KYTe4 (space group P4/nbm) (start: r²SCAN, carriers: electrons) was studied in G0W0 from r²SCAN, with spin-orbit coupling where it matters, averaged at 300 K, over all directions, where its average electron effective mass (G0W0) equals 0.60 m_0.